Simulation summary

YRhPdPb [F-43m] was studied in r2SCAN, where its volume of the unit cell (16 atoms) equals 310.1 Å³ and its volume per atom equals 19.38 Å³. Cd4Zn3S5Te2 [R3m] was studied in WC, where its volume of the unit cell (hexagonal axes) equals 1024 Å³ and its number of formula units Z equals 3.